HSE predicts that the (Mo_In–F_i) defect complex in cubic In2O3 (remark: Mo_In–F_i(+2) is lower with its parts further apart; F_i can rearrange into a lower defect) has a binding energy of the complex (positive if bound) for EF = Ev + Eg/2 of 1.18 eV.

HSE gives tetragonal Ta3Au [P4/mmm] a near-Fermi-level density of states (DOS, window half-width ≈ 0.4 eV) of 0.698 states/eV per atom.

HSE predicts that tetragonal K2NbO3F [I4mm] has a computed minimum direct band gap of 4.00 eV, a computed Eg^SOC of 3.08 eV, a volumetric mass density of 3.67 g cm⁻³ and an energy relative to the most stable decomposition products of 2 meV atom⁻¹.

r²SCAN+rVV10 predicts that rhombohedral LaMg8Sb6 [R-3] has an interband contribution to ε2 at 0.5 eV of 2.8, an interband contribution to ε2 at 0.75 eV of 5.1, an interband contribution to ε2 at 1 eV of 2.4, an interband contribution to ε2 at 1.25 eV of 2.2, an interband contribution to ε2 at 1.5 eV of 1.1 and an interband contribution to ε2 at 2 eV of 2.9.

r²SCAN predicts that Mg2(BO3)F [R-3c] has a fluorine electric field gradient (Vzz) of 4.84 ×10²¹ V/m² and a quadrupole asymmetry parameter for fluorine of 0.00.

r²SCAN+rVV10 predicts that monoclinic Tl5SbSe4 [C2/m] has an E_f of -0.39 eV/atom.

r²SCAN shifted to the HSE06 gap predicts that orthorhombic Sr3H5F [Cmcm] has a n∞ of 1.82, an ε∞ of 3.29, a real part of the complex refractive index at 589 nm of 1.88, a long-wavelength birefringence of 0.007, a 589 nm birefringence of 0.007 and a photon energy at which the direct absorption coefficient reaches 1 μm⁻¹ of 3.61 eV.

r²SCAN gives monoclinic Zr2TiPtSi4 [Pm] a V/N of 16.1 Å^3/atom.

r²SCAN+rVV10 gives monoclinic Sn2GeS4 [P21/m] a hydrostatic pressure coefficient of the energy gap of -139 meV/GPa, a computed change in band gap per unit volumetric strain of 2.93 eV and an inverse volume compressibility of 21.1 GPa.

SCAN predicts that C15 HfV2 [Fd-3m] has a longitudinal sound speed cl of 3.99 km/s, a shear wave velocity of 1.74 km/s and a θD of 230 K. Measurements on it find a Debye temperature of 187 K (Laves phase, calorimetric).

PBEsol+DMFT predicts that O_F in rhombohedral SrPdF6 [R-3m] (1 of 24 replaced) has a largest paramagnetic-state d-shell local moment at long times of 0.115 μ_B and a largest instantaneous d-shell moment m_inst of 1.106 μ_B.

GGA-PBEsol predicts that tetragonal Ta2CoIrSi2 [P-4m2] has a V/N of 15.8 Å^3/atom.

r²SCAN+U predicts that monoclinic InGa2MoO6 [C2/c] (temperature: 600 K) has a median mean free path Λ of thermal energy carriers of 71 nm, a median speed of heat-carrying phonons of 3.1 km/s and a median phonon lifetime (heat-carrying modes) of 18 ps.

r²SCAN0 predicts that monoclinic Cs15Ca16AuI16Br32 [Cm] has a net spin moment of 0.00 μB per atom.

r²SCAN predicts that Cu8Ge2As [Immm] has a germanium electric field gradient (Vzz) of 4.29 ×10²¹ V/m², a quadrupole asymmetry parameter for germanium of 0.15, a magnitude of CQ(Ge) of 20.3 MHz, a frequency of the uppermost Ge NQR line of 3.38 MHz, an arsenic electric field gradient (Vzz) of -8.35 ×10²¹ V/m² and a quadrupole asymmetry parameter for arsenic of 0.44.

HSE03 predicts that a (100)-oriented tetragonal FeIr2Rh surface [I4/mmm] (film 5.7 angstroms in thickness) has a computed bandgap of 0.00 eV.

r²SCAN+U predicts that triclinic MnIn2GaO6 [P1] has an elastic stiffness constant C11 of 308 GPa, an elastic stiffness constant C12 of 158 GPa, an elastic stiffness constant C13 of 106 GPa, an elastic stiffness constant C22 of 308 GPa, an elastic stiffness constant C23 of 107 GPa and an elastic stiffness constant C33 of 229 GPa.

r²SCAN with HSE06 band edges predicts that Fe_In in tetragonal In2S3 [I41/amd] (site multiplicity 16, Wyckoff letter h, frac. coords 0 0.02 0.67) has an emission bandwidth at 300 K for electron capture by a center of charge +1 of 0.40 eV.

HSE06 + SOC predicts that holes in AgAlSeS [Cc] has an absolute Seebeck coefficient S(T = 600 K) at doping level N = 1e+18 cm⁻³ of 748 μV K⁻¹, an absolute Seebeck coefficient S(T = 600 K) at doping level N = 1e+19 cm⁻³ of 550 μV K⁻¹, an absolute Seebeck coefficient S(T = 600 K) at doping level N = 1e+20 cm⁻³ of 354 μV K⁻¹ and an absolute Seebeck coefficient S(T = 600 K) at doping level N = 1e+21 cm⁻³ of 169 μV K⁻¹.

r²SCAN + SOC gives CrNb3Se6 [P6322] an orbital magnetic moment of chromium with spins along c of -0.004 μ_B.

r²SCAN gives tetragonal CrMn2Ni [P4/mmm] a free-carrier plasma energy without interband screening of 4.40 eV, a lowest bare plasma energy over all polarisations of 4.01 eV, a lowest plasmon energy of 14.86 eV, a fraction of incident sunlight absorbed by an opaque specimen of 49 %, a luminous transmittance T_lum for a 10 nm thin film of 29 % and a hyperbolic bandwidth of 0.00 eV.

r²SCAN + SOC gives monoclinic KMnF4 [P21/c] a spin magnetization μ₀M of 0.55 T.

r²SCAN gives ZnSiO3 ilmenite (temperature: 300 K) a cubic-to-harmonic force ratio in percent at classical thermal displacements of 11, a percentage contribution of four-phonon processes to the scattering of heat-carrying phonons of 7 and a coherences' conductivity κC as a percentage of total lattice thermal conductivity of 4.

r²SCAN predicts that tetragonal Ba2Ta5O9 [P4/mmm] has a N(EF) with SOC of 0.13 per eV per atom.